Calculated properties

Q: What does PBEsol+D3(BJ) give for Ca2HgO2I2 (C2/m)?
A: The volume is 22.2 Å³/atom.

Task: estimate the LDA result for Mg2NiAg (P4/mmm).
Answer: volume 15.0 Å³/atom

Task: estimate the PBEsol result for MnCo2Al (P4/mmm).
Answer: volume 11.1 Å³/atom

Q: What does PBE0 give for BeCd3Te4 (I-42m)?
A: The volume is 31.4 Å³/atom.